When rhombohedral alumina(01-12)/rhombohedral strontium cyanamide (11-20), fit 2 is calculated with r2SCAN+rVV10, the ideal work of separation is 1.12 J m-2, the shortest distance across the interface is 1.96 Å and the interfacial dipole energy is 2.12 eV.
We ran r2SCAN+rVV10 on hexagonal chromium aluminum carbide (0001)/stannite Cu2CdGeTe4(110) (remark: this method failed a lab check: work of separation) and found that its ideal work of separation is 2.85 J m-2.
We ran r2SCAN+rVV10 on cubic gallium phosphide (110)/cubic dysprosium oxide (110) and found that its ideal work of separation is 1.57 J m-2, its shortest distance across the interface is 1.92 Å and its interfacial dipole energy is 2.73 eV.
When cubic LaPt2(111)/cubic potassium bromide (100) is calculated with r2SCAN+rVV10 (remark: this method failed a lab check: work of separation), the ideal work of separation is 0.554 J m-2.
We ran r2SCAN+rVV10 on tetragonal lanthanum oxychloride (001)/hexagonal CaIn2P2(0001) and found that its ideal work of separation is 0.510 J m-2, its shortest distance across the interface is 2.67 Å and its interfacial dipole energy is -0.305 eV.
When gold(111) on top of tellurium dioxide (100) is calculated with r2SCAN+rVV10 (remark: this method failed a lab check: a work of adhesion's change between two substrates), the ideal work of separation is 0.360 J m-2, the W_ad (capped at 2γ_metal) is 0.362 J m-2 and the wetting angle θ is 135 degrees.
We ran r2SCAN+rVV10 on AlB2-type yttrium disilicide (10-10)/tetragonal BST50(110) [perovskite (100)] (remark: this method failed a lab check: work of separation) and found that its ideal work of separation is 1.56 J m-2.
When Fm-3m Ir2P(110) on Pm-3m MgPd(110) is calculated with r2SCAN+rVV10, the ideal work of separation is 3.05 J m-2, the shortest distance across the interface is 2.50 Å and the Φ(film) − Φ(substrate) is 0.96 eV.
When Fm-3m Pd(110) on R-3 TiNb3O6(10-11) is calculated with r2SCAN+rVV10 (remark: this method failed a lab check: work of separation), the ideal work of separation is 1.44 J m-2.
When hexagonal lead iodide (0001) [4H polytype]/cubic barium stannate (110) is calculated with r2SCAN+rVV10, the ideal work of separation is 0.480 J m-2, the shortest distance across the interface is 2.24 Å and the interfacial dipole energy is 0.991 eV.
We ran r2SCAN+rVV10 on R-3m AgScO2(01-12) on Fm-3m KCl(100) and found that its ideal work of separation is 0.474 J m-2, its shortest distance across the interface is 2.74 Å and its interfacial dipole energy is 0.948 eV.
When tetragonal zirconium trialuminide (001)/tetragonal yttrium tetraboride (110) is calculated with r2SCAN+rVV10, the ideal work of separation is 2.92 J m-2, the shortest distance across the interface is 2.12 Å and the Φ(film) − Φ(substrate) is -0.610 eV.
We ran r2SCAN+rVV10 on hexagonal Nb2AlC(0001)/trigonal GST(0001) (remark: this method failed a lab check: work of separation) and found that its ideal work of separation is 2.56 J m-2.
When Fm-3m NaCl(100) on P42/mnm SnO2(100), fit 2 is calculated with r2SCAN+rVV10, the ideal work of separation is 0.356 J m-2, the shortest distance across the interface is 2.30 Å and the interfacial dipole energy is -1.17 eV.
When cobalt(0001) on top of calcium titanate (100) is calculated with r2SCAN+rVV10 (remark: this method failed a lab check: a work of adhesion's change between two substrates), the ideal work of separation is 1.29 J m-2, the W_ad (capped at 2γ_metal) is 1.29 J m-2 and the wetting angle θ is 120 degrees.
We ran r2SCAN+rVV10 on indium monoselenide (0001) (P-6m2)/orthorhombic germanium monosulfide (001) and found that its ideal work of separation is 0.197 J m-2, its shortest distance across the interface is 3.30 Å and its interfacial dipole energy is 0.0114 eV.
When aluminum(001) on top of B-terminated titanium diboride (0001) is calculated with r2SCAN+rVV10, the ideal work of separation is 3.69 J m-2, the W_ad (capped at 2γ_metal) is 2.39 J m-2, the wetting angle θ is 0 degrees and the film–substrate separation is 1.89 Å.
When bismuth(0001) on top of calcium molybdate (001) is calculated with r2SCAN+rVV10 (remark: this method failed a lab check: a work of adhesion's change between two substrates), the ideal work of separation is 0.28 J m-2, the W_ad (capped at 2γ_metal) is 0.28 J m-2 and the wetting angle θ is 96 degrees.
We ran r2SCAN+rVV10 on fcc platinum(111)/fluorite-type nickel disilicide (111) and found that its ideal work of separation is 4.07 J m-2, its shortest distance across the interface is 2.24 Å and its Φ(film) − Φ(substrate) is 1.19 eV.
When I-42m Cu2HgSiTe4(001) on P63/mmc MnTe(10-10) is calculated with r2SCAN+rVV10, the ideal work of separation is 0.33 J m-2, the shortest distance across the interface is 2.82 Å and the interfacial dipole energy is 0.01 eV.
When bcc niobium(100)/cubic sodium fluoride (100) is calculated with r2SCAN+rVV10 (remark: this method failed a lab check: work of separation), the ideal work of separation is 0.928 J m-2.
We ran r2SCAN+rVV10 on rock-salt thorium monophosphide (100)/cubic titanium carbide (100) and found that its ideal work of separation is 1.53 J m-2, its shortest distance across the interface is 2.66 Å and its Φ(film) − Φ(substrate) is -1.70 eV.
We ran r2SCAN+rVV10 on Fm-3m VN(100) on Fm-3m TaN(100) and found that its ideal work of separation is 1.85 J m-2, its shortest distance across the interface is 2.02 Å and its Φ(film) − Φ(substrate) is 0.77 eV.
When fcc aluminum(110)/trigonal hafnium ditelluride (0001) is calculated with r2SCAN+rVV10, the ideal work of separation is 0.490 J m-2, the shortest distance across the interface is 2.81 Å and the Φ(film) − Φ(substrate) is -0.806 eV.